Computed values

Tl(0001)/Bi₂O₃(1̄01) (bismite structure) interface | r²SCAN+rVV10 | equilibrium interface separation d_eq: 2.81 Å
AgTi4S8 (R-3m) | DFT (r2SCAN) | CIELAB lightness: 64 | CIELAB red-green coordinate a*: 1 | CIELAB b*: 12 | CIELAB chroma: 12
Ni₅Al₄Ge (#123) | MACE-MPA-0 (machine-learned potential) | atomic volume: 12 Å³ per atom
Zr3Mn8Si (Cm) | DFT (r2SCAN) | maximum integrated spin magnetization within an atomic sphere: 3.19 μB